Simulation summary

Formula	Space group	Case	Functional	Average frequency-normalised phonon broadening at 300 K at the r2SCAN level [%]
Ca3HgO4	R-3	temperature: 300	Boltzmann equation in r²SCAN	3.1